RnF$_{4}$ (space group P2$_{1}$/c, monoclinic) by r²SCAN+rVV10 => mean Bader basin volume V$_{Bader}$ of Rn 20.5 Å3, mean Bader basin volume V$_{Bader}$ of F 14.9 Å3
barium platinum silicide (Ba$_{2}$Pt$_{3}$Si$_{5}$) (space group Ibam, orthorhombic) by r2SCAN => mean Bader basin volume V$_{Bader}$ of Ba 22.6 Å3, mean Bader basin volume V$_{Bader}$ of Pt 24.1 Å3, mean Bader basin volume V$_{Bader}$ of Si 15.6 Å3
Pd$_{6}$La$_{2}$SiB (space group R$\bar{3}$m, rhombohedral) by r2SCAN => mean Bader basin volume V$_{Bader}$ of La 20.9 Å3, mean Bader basin volume V$_{Bader}$ of Pd 19.5 Å3, mean Bader basin volume V$_{Bader}$ of Si 15.4 Å3, mean Bader basin volume V$_{Bader}$ of B 6.5 Å3
Ag$_{2}$Au$_{2}$Zn$_{5}$ intermetallic (space group C2/m, monoclinic) by r2SCAN => mean Bader basin volume V$_{Bader}$ of Ag 17.2 Å3, mean Bader basin volume V$_{Bader}$ of Au 20.0 Å3, mean Bader basin volume V$_{Bader}$ of Zn 13.7 Å3
CrMn2Ru3 (space group C2/c) by r2SCAN => mean Bader basin volume V$_{Bader}$ of Cr 10.5 Å3, mean Bader basin volume V$_{Bader}$ of Mn 10.8 Å3, mean Bader basin volume V$_{Bader}$ of Ru 16.2 Å3
TaReSi (space group Ima2) by r2SCAN => mean Bader basin volume V$_{Bader}$ of Ta 13.2 Å3, mean Bader basin volume V$_{Bader}$ of Re 17.9 Å3, mean Bader basin volume V$_{Bader}$ of Si 13.5 Å3
copper ruthenium fluoride (CuRuF$_{7}$) (space group Imma, orthorhombic) by r²SCAN+U => mean Bader basin volume V$_{Bader}$ of Cu 8.8 Å3, mean Bader basin volume V$_{Bader}$ of Ru 9.4 Å3, mean Bader basin volume V$_{Bader}$ of F 14.7 Å3
Cs$_{6}$OS$_{2}$ (space group P2$_{1}$/c, monoclinic) by r²SCAN+rVV10 => mean Bader basin volume V$_{Bader}$ of Cs 37.1 Å3, mean Bader basin volume V$_{Bader}$ of O 16.4 Å3, mean Bader basin volume V$_{Bader}$ of S 43.5 Å3
Lu$_{3}$Ru$_{2}$Pd intermetallic (space group P4/mmm, tetragonal) by r2SCAN => mean Bader basin volume V$_{Bader}$ of Lu 14.0 Å3, mean Bader basin volume V$_{Bader}$ of Ru 23.4 Å3, mean Bader basin volume V$_{Bader}$ of Pd 23.4 Å3
yttrium ruthenium germanide (Y$_{3}$Ru$_{2}$Ge$_{4}$) (space group C2/m, monoclinic) by r2SCAN => mean Bader basin volume V$_{Bader}$ of Y 15.7 Å3, mean Bader basin volume V$_{Bader}$ of Ru 21.0 Å3, mean Bader basin volume V$_{Bader}$ of Ge 22.2 Å3
yttrium silver scandium telluride (YAg$_{3}$Sc$_{2}$Te$_{6}$) (space group C2/m, monoclinic) by r²SCAN+rVV10 => mean Bader basin volume V$_{Bader}$ of Ag 20.5 Å3, mean Bader basin volume V$_{Bader}$ of Y 16.3 Å3, mean Bader basin volume V$_{Bader}$ of Sc 12.1 Å3, mean Bader basin volume V$_{Bader}$ of Te 37.4 Å3
TaRhAuZn intermetallic (space group P4mm, tetragonal) by r2SCAN => mean Bader basin volume V$_{Bader}$ of Ta 14.0 Å3, mean Bader basin volume V$_{Bader}$ of Rh 16.9 Å3, mean Bader basin volume V$_{Bader}$ of Au 19.7 Å3, mean Bader basin volume V$_{Bader}$ of Zn 11.2 Å3
YAu5Al2 (space group Immm) by r2SCAN => mean Bader basin volume V$_{Bader}$ of Y 16.1 Å3, mean Bader basin volume V$_{Bader}$ of Au 24.5 Å3, mean Bader basin volume V$_{Bader}$ of Al 7.2 Å3
thallium indium vanadium chloride (Tl$_{2}$InVCl$_{6}$) (space group P$\bar{1}$, triclinic) by r²SCAN+U+rVV10 => mean Bader basin volume V$_{Bader}$ of Tl 32.3 Å3, mean Bader basin volume V$_{Bader}$ of In 27.9 Å3, mean Bader basin volume V$_{Bader}$ of V 9.3 Å3, mean Bader basin volume V$_{Bader}$ of Cl 29.0 Å3
strontium rhodium copper germanide (Sr$_{2}$Rh$_{2}$CuGe$_{3}$) (space group Amm2, orthorhombic) by r2SCAN => mean Bader basin volume V$_{Bader}$ of Sr 18.1 Å3, mean Bader basin volume V$_{Bader}$ of Rh 20.1 Å3, mean Bader basin volume V$_{Bader}$ of Cu 20.1 Å3, mean Bader basin volume V$_{Bader}$ of Ge 21.3 Å3
SrCd (space group Pm-3m) by r2SCAN => mean Bader basin volume V$_{Bader}$ of Sr 22.7 Å3, mean Bader basin volume V$_{Bader}$ of Cd 43.3 Å3
strontium palladium phosphide (Sr$_{2}$Pd$_{3}$P$_{3}$) (space group Immm, orthorhombic) by r2SCAN => mean Bader basin volume V$_{Bader}$ of Sr 17.3 Å3, mean Bader basin volume V$_{Bader}$ of Pd 19.7 Å3, mean Bader basin volume V$_{Bader}$ of P 19.8 Å3
SrPt3Ge (space group Cmcm) by r2SCAN => mean Bader basin volume V$_{Bader}$ of Sr 16.8 Å3, mean Bader basin volume V$_{Bader}$ of Pt 22.0 Å3, mean Bader basin volume V$_{Bader}$ of Ge 14.0 Å3
yttrium aluminum arsenide (Y$_{5}$Al$_{2}$As) (space group I4/mcm, tetragonal) by r2SCAN => mean Bader basin volume V$_{Bader}$ of Y 19.7 Å3, mean Bader basin volume V$_{Bader}$ of Al 34.3 Å3, mean Bader basin volume V$_{Bader}$ of As 36.6 Å3
calcium manganese oxide (CaMn$_{2}$O$_{6}$) (space group C2/m, monoclinic) by r²SCAN+U => mean Bader basin volume V$_{Bader}$ of Ca 12.1 Å3, mean Bader basin volume V$_{Bader}$ of Mn 6.5 Å3, mean Bader basin volume V$_{Bader}$ of O 13.5 Å3
MgSb$_{2}$O$_{10}$P$_{2}$ (space group P1, triclinic) by r2SCAN => mean Bader basin volume V$_{Bader}$ of Mg 5.3 Å3, mean Bader basin volume V$_{Bader}$ of Sb 13.8 Å3, mean Bader basin volume V$_{Bader}$ of P 2.9 Å3, mean Bader basin volume V$_{Bader}$ of O 16.9 Å3
FePd$_{4}$Cu$_{3}$ intermetallic (space group P4/mmm, tetragonal) by r2SCAN => mean Bader basin volume V$_{Bader}$ of Fe 10.4 Å3, mean Bader basin volume V$_{Bader}$ of Pd 15.9 Å3, mean Bader basin volume V$_{Bader}$ of Cu 11.0 Å3
Pd$_{9}$Cu$_{2}$Ag intermetallic (space group P4/mmm, tetragonal) by r2SCAN => mean Bader basin volume V$_{Bader}$ of Pd 15.3 Å3, mean Bader basin volume V$_{Bader}$ of Cu 11.2 Å3, mean Bader basin volume V$_{Bader}$ of Ag 14.7 Å3
Mg$_{6}$Ir$_{5}$In intermetallic (space group Cmmm, orthorhombic) by r2SCAN => mean Bader basin volume V$_{Bader}$ of Mg 5.0 Å3, mean Bader basin volume V$_{Bader}$ of Ir 26.8 Å3, mean Bader basin volume V$_{Bader}$ of In 21.8 Å3
Mg$_{5}$Sn$_{3}$ intermetallic (space group Cmmm, orthorhombic) by r2SCAN => mean Bader basin volume V$_{Bader}$ of Mg 8.0 Å3, mean Bader basin volume V$_{Bader}$ of Sn 49.4 Å3
Y$_{2}$CoNiSn$_{4}$ intermetallic (space group Pm, monoclinic) by r2SCAN => mean Bader basin volume V$_{Bader}$ of Y 17.2 Å3, mean Bader basin volume V$_{Bader}$ of Co 17.2 Å3, mean Bader basin volume V$_{Bader}$ of Ni 17.2 Å3, mean Bader basin volume V$_{Bader}$ of Sn 26.9 Å3
CaRhSn$_{5}$ intermetallic (space group P4/mmm, tetragonal) by r2SCAN => mean Bader basin volume V$_{Bader}$ of Ca 14.2 Å3, mean Bader basin volume V$_{Bader}$ of Rh 20.7 Å3, mean Bader basin volume V$_{Bader}$ of Sn 27.0 Å3
Hf3MoMn8 (space group P1) by r2SCAN => mean Bader basin volume V$_{Bader}$ of Hf 15.0 Å3, mean Bader basin volume V$_{Bader}$ of Mo 19.5 Å3, mean Bader basin volume V$_{Bader}$ of Mn 14.8 Å3
Rb$_{2}$In$_{3}$ intermetallic (space group I4/mmm, tetragonal) by r2SCAN => mean Bader basin volume V$_{Bader}$ of Rb 33.3 Å3, mean Bader basin volume V$_{Bader}$ of In 41.3 Å3
ScSbSe$_{3}$ (space group P2$_{1}$/m, monoclinic) by r²SCAN+rVV10 => mean Bader basin volume V$_{Bader}$ of Sc 11.0 Å3, mean Bader basin volume V$_{Bader}$ of Sb 22.4 Å3, mean Bader basin volume V$_{Bader}$ of Se 32.7 Å3
TaWMn4 (space group F-43m) by r2SCAN => mean Bader basin volume V$_{Bader}$ of Ta 14.5 Å3, mean Bader basin volume V$_{Bader}$ of W 17.7 Å3, mean Bader basin volume V$_{Bader}$ of Mn 11.8 Å3
Ca2Pd3Bi (space group R-3m) by r2SCAN => mean Bader basin volume V$_{Bader}$ of Ca 14.4 Å3, mean Bader basin volume V$_{Bader}$ of Pd 23.5 Å3, mean Bader basin volume V$_{Bader}$ of Bi 27.2 Å3